DFT results

We ran r²SCAN on Ti2Cu3 [P4/nmm] (+2.25% shear strain between [100] and [001]) and found that its mean nearest-neighbour (NN) spacing is 2.549 Å, its shortest Cu nearest-neighbour distance is 2.510 Å and its longest Cu–neighbour distance in the first coordination sphere is 3.118 Å.